crystal & space group & system & theory & result & observed \\
\hline
Hf3BN & #166 & - & PBEsol, quasi-harmonic to first order, at constant pressure & constant-pressure heat capacity at 300 K calculated with PBEsol 105.0 J/(mol K) & - \\
NbNi5Te2 & #139 & element: Ni & PET-MAD, harmonic (on a structure that the potential relaxed and DFT didn't) & MLIP ratio of the top to the bottom of the first phonon gap (1 if gapless) 1; vibrational zero-point energy calculated with a machine learning force field 32.3 meV/atom; vibrational entropy at 298 K by a learned potential 259.2 J/(mol K); lattice specific heat Cv at 298 K (harmonic phonons, ML potential) 187.2 J/(mol K); MLIP-predicted mean nickel phonon frequency 197 1/cm; rms displacement of Ni along one axis at 298 K from a machine-learned potential 0.080 Å & - \\
aluminum antimonide (AlSb) & - & external pressure of 4 GPa & PET-OMAD-S (machine-learned potential) & coefficient of linear expansion at 300 K averaged over the three principal axes -0.627 10⁻⁶/K; Gruneisen gamma at 300 K -0.093; Cp at 300 K 44.80 J/(mol K); entropy at 298.15 K 64.94 J/(mol K) & AlSb (F-43m) at ambient pressure: Grüneisen parameter 0.6 (high-temperature value, thermal expansion), heat capacity 10.92 cal/(mol K) (273.15 K); AlSb (cubic, F-43m) at ambient pressure: standard entropy 64.9 J/(mol K) (298 K); AlSb (zincblende, F-43m) at ambient pressure: linear thermal expansion coefficient 3.7 10⁻⁶/K (300 K) \\
TbTl9 & #65 & - & PBEsol, harmonic & ω_upper/ω_lower for the first phonon band gap (PBEsol, 1 if none) 1; ZPE (PBEsol) 10.2 meV/atom; vibrational entropy at 298 K (PBEsol) 607 J/(mol K) & - \\
CsCdSb & #194 & element: Cs & PBEsol, harmonic & ω_upper/ω_lower for the first phonon band gap (PBEsol, 1 if none) 1.1; ZPE (PBEsol) 14.4 meV/atom; vibrational entropy at 298 K (PBEsol) 161.7 J/(mol K); phonon band centre of the Cs sublattice (DFT-PBEsol) 49 1/cm; average force constant of the Cs atoms from DFT-PBEsol 20 N/m; one-dimensional root mean square displacement of cesium atoms at 0 K (PBEsol) 0.0531 Å & - \\